Simulation summary

1. Ag2Sr5O8 (space group I4/mmm): DFT (r2SCAN) isochoric heat capacity (50 K) 69 J/(mol K), isochoric heat capacity (100 K) 164 J/(mol K), isochoric heat capacity (200 K) 272 J/(mol K), isochoric heat capacity (298 K) 318 J/(mol K), isochoric heat capacity (600 K) 358 J/(mol K), isochoric heat capacity (1000 K) 368 J/(mol K)
2. Fe4DyBaO7 (space group P1): r2SCAN+U isochoric heat capacity (50 K) 65 J/(mol K), isochoric heat capacity (100 K) 136 J/(mol K), isochoric heat capacity (200 K) 225 J/(mol K), isochoric heat capacity (298 K) 268 J/(mol K), isochoric heat capacity (600 K) 307 J/(mol K), isochoric heat capacity (1000 K) 318 J/(mol K)
3. Bi2Se2S (space group R3m): r2SCAN+rVV10 isochoric heat capacity (50 K) 59.0 J/(mol K), isochoric heat capacity (100 K) 96.5 J/(mol K), isochoric heat capacity (200 K) 116.0 J/(mol K), isochoric heat capacity (298 K) 120.5 J/(mol K), isochoric heat capacity (600 K) 123.5 J/(mol K), isochoric heat capacity (1000 K) 124.5 J/(mol K)
4. Cs2SnI6 (space group Fm-3m): r2SCAN+rVV10 isochoric heat capacity (50 K) 162.0 J/(mol K), isochoric heat capacity (100 K) 202.5 J/(mol K), isochoric heat capacity (200 K) 218.7 J/(mol K), isochoric heat capacity (298 K) 221.4 J/(mol K), isochoric heat capacity (600 K) 224.1 J/(mol K), isochoric heat capacity (1000 K) 224.1 J/(mol K)
5. ZnLiN (space group F-43m): DFT (r2SCAN) isochoric heat capacity (50 K) 7.5 J/(mol K), isochoric heat capacity (100 K) 20.4 J/(mol K), isochoric heat capacity (200 K) 43.5 J/(mol K), isochoric heat capacity (298 K) 56.7 J/(mol K), isochoric heat capacity (600 K) 69.6 J/(mol K), isochoric heat capacity (1000 K) 72.9 J/(mol K)
6. CaNaAsO4 (space group Pnma): DFT (r2SCAN) isochoric heat capacity (50 K) 21.0 J/(mol K), isochoric heat capacity (100 K) 60.9 J/(mol K), isochoric heat capacity (200 K) 109.2 J/(mol K), isochoric heat capacity (298 K) 133.0 J/(mol K), isochoric heat capacity (600 K) 160.3 J/(mol K), isochoric heat capacity (1000 K) 169.4 J/(mol K)
7. Tl2PtC4N4 (space group P21/c): DFT (r2SCAN) isochoric heat capacity (50 K) 90 J/(mol K), isochoric heat capacity (100 K) 131 J/(mol K), isochoric heat capacity (200 K) 183 J/(mol K), isochoric heat capacity (298 K) 208 J/(mol K), isochoric heat capacity (600 K) 236 J/(mol K), isochoric heat capacity (1000 K) 253 J/(mol K)
8. FeNi8 (space group I4/mmm): DFT (r2SCAN) isochoric heat capacity (50 K) 27.9 J/(mol K), isochoric heat capacity (100 K) 109.8 J/(mol K), isochoric heat capacity (200 K) 183.6 J/(mol K), isochoric heat capacity (298 K) 204.3 J/(mol K), isochoric heat capacity (600 K) 219.6 J/(mol K), isochoric heat capacity (1000 K) 222.3 J/(mol K)
9. TmO2H2Cl (space group P21/m): r2SCAN+rVV10 isochoric heat capacity (50 K) 18.0 J/(mol K), isochoric heat capacity (100 K) 43.2 J/(mol K), isochoric heat capacity (200 K) 78.0 J/(mol K), isochoric heat capacity (298 K) 98.4 J/(mol K), isochoric heat capacity (600 K) 121.8 J/(mol K), isochoric heat capacity (1000 K) 130.8 J/(mol K)
10. WInO2 (space group C2/m): r2SCAN+U isochoric heat capacity (50 K) 26.0 J/(mol K), isochoric heat capacity (100 K) 45.2 J/(mol K), isochoric heat capacity (200 K) 71.2 J/(mol K), isochoric heat capacity (298 K) 84.0 J/(mol K), isochoric heat capacity (600 K) 95.2 J/(mol K), isochoric heat capacity (1000 K) 98.0 J/(mol K)
11. BaGe3 (space group P63/mmc): DFT (r2SCAN) isochoric heat capacity (50 K) 50.4 J/(mol K), isochoric heat capacity (100 K) 79.6 J/(mol K), isochoric heat capacity (200 K) 93.6 J/(mol K), isochoric heat capacity (298 K) 96.8 J/(mol K), isochoric heat capacity (600 K) 99.2 J/(mol K), isochoric heat capacity (1000 K) 99.6 J/(mol K)
12. AuTa2F12 (space group P-1): r2SCAN+rVV10 isochoric heat capacity (50 K) 94 J/(mol K), isochoric heat capacity (100 K) 177 J/(mol K), isochoric heat capacity (200 K) 264 J/(mol K), isochoric heat capacity (298 K) 308 J/(mol K), isochoric heat capacity (600 K) 354 J/(mol K), isochoric heat capacity (1000 K) 366 J/(mol K)
13. TaZr3C4 (space group Cmmm): DFT (r2SCAN) isochoric heat capacity (50 K) 17.6 J/(mol K), isochoric heat capacity (100 K) 56.8 J/(mol K), isochoric heat capacity (200 K) 115.2 J/(mol K), isochoric heat capacity (298 K) 148.8 J/(mol K), isochoric heat capacity (600 K) 184.0 J/(mol K), isochoric heat capacity (1000 K) 193.6 J/(mol K)
14. Nb2Sr3Li6O11 (space group Pmma): DFT (r2SCAN) isochoric heat capacity (50 K) 51 J/(mol K), isochoric heat capacity (100 K) 161 J/(mol K), isochoric heat capacity (200 K) 334 J/(mol K), isochoric heat capacity (298 K) 422 J/(mol K), isochoric heat capacity (600 K) 510 J/(mol K), isochoric heat capacity (1000 K) 535 J/(mol K)
15. CuCaO2 (space group Cmcm): DFT (r2SCAN) isochoric heat capacity (50 K) 11.2 J/(mol K), isochoric heat capacity (100 K) 36.4 J/(mol K), isochoric heat capacity (200 K) 67.6 J/(mol K), isochoric heat capacity (298 K) 81.6 J/(mol K), isochoric heat capacity (600 K) 94.4 J/(mol K), isochoric heat capacity (1000 K) 97.6 J/(mol K)
16. ThPo2Br2 (space group C2/m): r2SCAN+rVV10 isochoric heat capacity (50 K) 75.5 J/(mol K), isochoric heat capacity (100 K) 107.0 J/(mol K), isochoric heat capacity (200 K) 119.5 J/(mol K), isochoric heat capacity (298 K) 122.5 J/(mol K), isochoric heat capacity (600 K) 124.0 J/(mol K), isochoric heat capacity (1000 K) 124.5 J/(mol K)
17. Pd2RbO3 (space group R-3m): DFT (r2SCAN) isochoric heat capacity (50 K) 29.4 J/(mol K), isochoric heat capacity (100 K) 57.0 J/(mol K), isochoric heat capacity (200 K) 97.2 J/(mol K), isochoric heat capacity (298 K) 119.4 J/(mol K), isochoric heat capacity (600 K) 140.4 J/(mol K), isochoric heat capacity (1000 K) 146.4 J/(mol K)
18. PbHgCs2 (space group Cmcm): DFT (r2SCAN) isochoric heat capacity (50 K) 83.2 J/(mol K), isochoric heat capacity (100 K) 94.8 J/(mol K), isochoric heat capacity (200 K) 98.4 J/(mol K), isochoric heat capacity (298 K) 99.2 J/(mol K), isochoric heat capacity (600 K) 99.6 J/(mol K), isochoric heat capacity (1000 K) 99.6 J/(mol K)
19. TlRbO2 (space group R-3m): DFT (r2SCAN) isochoric heat capacity (50 K) 28.8 J/(mol K), isochoric heat capacity (100 K) 54.0 J/(mol K), isochoric heat capacity (200 K) 80.0 J/(mol K), isochoric heat capacity (298 K) 89.6 J/(mol K), isochoric heat capacity (600 K) 96.8 J/(mol K), isochoric heat capacity (1000 K) 98.8 J/(mol K)
20. ZnBaGeSe4 (space group Ama2): r2SCAN+rVV10 isochoric heat capacity (50 K) 71.4 J/(mol K), isochoric heat capacity (100 K) 123.9 J/(mol K), isochoric heat capacity (200 K) 157.5 J/(mol K), isochoric heat capacity (298 K) 166.6 J/(mol K), isochoric heat capacity (600 K) 172.2 J/(mol K), isochoric heat capacity (1000 K) 173.6 J/(mol K)
21. CsBiF6 (space group R-3): DFT (r2SCAN) isochoric heat capacity (50 K) 71.2 J/(mol K), isochoric heat capacity (100 K) 112.8 J/(mol K), isochoric heat capacity (200 K) 153.6 J/(mol K), isochoric heat capacity (298 K) 172.8 J/(mol K), isochoric heat capacity (600 K) 192.0 J/(mol K), isochoric heat capacity (1000 K) 196.8 J/(mol K)
22. NbCuO3 (space group P21/c): DFT (r2SCAN) isochoric heat capacity (50 K) 21.0 J/(mol K), isochoric heat capacity (100 K) 47.5 J/(mol K), isochoric heat capacity (200 K) 82.5 J/(mol K), isochoric heat capacity (298 K) 100.0 J/(mol K), isochoric heat capacity (600 K) 117.0 J/(mol K), isochoric heat capacity (1000 K) 122.0 J/(mol K)
23. Mn2Se3S (space group Pm): r2SCAN+rVV10 isochoric heat capacity (50 K) 36.6 J/(mol K), isochoric heat capacity (100 K) 87.0 J/(mol K), isochoric heat capacity (200 K) 127.2 J/(mol K), isochoric heat capacity (298 K) 138.6 J/(mol K), isochoric heat capacity (600 K) 147.0 J/(mol K), isochoric heat capacity (1000 K) 148.8 J/(mol K)
24. Sc5AgS8 (space group F-43m): DFT (r2SCAN) isochoric heat capacity (50 K) 69 J/(mol K), isochoric heat capacity (100 K) 175 J/(mol K), isochoric heat capacity (200 K) 281 J/(mol K), isochoric heat capacity (298 K) 315 J/(mol K), isochoric heat capacity (600 K) 340 J/(mol K), isochoric heat capacity (1000 K) 346 J/(mol K)
25. SnCrSbO6 (space group P42nm): r2SCAN+U isochoric heat capacity (50 K) 14.4 J/(mol K), isochoric heat capacity (100 K) 53.1 J/(mol K), isochoric heat capacity (200 K) 120.6 J/(mol K), isochoric heat capacity (298 K) 160.2 J/(mol K), isochoric heat capacity (600 K) 204.3 J/(mol K), isochoric heat capacity (1000 K) 216.9 J/(mol K)
26. Sn2SrBa3 (space group Ibam): DFT (r2SCAN) isochoric heat capacity (50 K) 101.4 J/(mol K), isochoric heat capacity (100 K) 133.8 J/(mol K), isochoric heat capacity (200 K) 145.2 J/(mol K), isochoric heat capacity (298 K) 147.6 J/(mol K), isochoric heat capacity (600 K) 149.4 J/(mol K), isochoric heat capacity (1000 K) 149.4 J/(mol K)
27. AlIn4AgTe8 (space group P-42m): r2SCAN+rVV10 isochoric heat capacity (50 K) 176 J/(mol K), isochoric heat capacity (100 K) 272 J/(mol K), isochoric heat capacity (200 K) 325 J/(mol K), isochoric heat capacity (298 K) 337 J/(mol K), isochoric heat capacity (600 K) 346 J/(mol K), isochoric heat capacity (1000 K) 349 J/(mol K)
28. CrBON (space group Pmc21): DFT (r2SCAN) isochoric heat capacity (50 K) 3.2 J/(mol K), isochoric heat capacity (100 K) 14.4 J/(mol K), isochoric heat capacity (200 K) 40.0 J/(mol K), isochoric heat capacity (298 K) 58.8 J/(mol K), isochoric heat capacity (600 K) 84.8 J/(mol K), isochoric heat capacity (1000 K) 94.0 J/(mol K)
29. Ni3La7 (space group P63mc): DFT (r2SCAN) isochoric heat capacity (50 K) 163 J/(mol K), isochoric heat capacity (100 K) 221 J/(mol K), isochoric heat capacity (200 K) 242 J/(mol K), isochoric heat capacity (298 K) 246 J/(mol K), isochoric heat capacity (600 K) 249 J/(mol K), isochoric heat capacity (1000 K) 249 J/(mol K)
30. RbH3FPO4 (space group Pna21): DFT (r2SCAN) isochoric heat capacity (50 K) 52 J/(mol K), isochoric heat capacity (100 K) 80 J/(mol K), isochoric heat capacity (200 K) 112 J/(mol K), isochoric heat capacity (298 K) 137 J/(mol K), isochoric heat capacity (600 K) 188 J/(mol K), isochoric heat capacity (1000 K) 217 J/(mol K)
31. BiGaNi2Ti2 (space group I-42d): DFT (r2SCAN) isochoric heat capacity (50 K) 30.0 J/(mol K), isochoric heat capacity (100 K) 82.8 J/(mol K), isochoric heat capacity (200 K) 126.6 J/(mol K), isochoric heat capacity (298 K) 138.6 J/(mol K), isochoric heat capacity (600 K) 147.0 J/(mol K), isochoric heat capacity (1000 K) 148.8 J/(mol K)
32. Co3Ni2O8 (space group P-1): r2SCAN+U isochoric heat capacity (50 K) 14 J/(mol K), isochoric heat capacity (100 K) 61 J/(mol K), isochoric heat capacity (200 K) 161 J/(mol K), isochoric heat capacity (298 K) 225 J/(mol K), isochoric heat capacity (600 K) 294 J/(mol K), isochoric heat capacity (1000 K) 312 J/(mol K)